DFT results

[r²SCAN+rVV10 with HSE06 band edges] C18H6F6N2O4 (P21/c), S on F's site, site 4e at 0.33 0.02 0.72 (remark: further charges may be stable): zero phonon line (hole capture at charge -1) = 1.83 eV, relaxation energy (hole capture at charge -1) = 0.23 eV, mean phonon energy (hole capture at charge -1) = 111 meV, emission peak if radiative (hole capture at charge -1) = 1.60 eV, emission width at 300 K (hole capture at charge -1) = 0.38 eV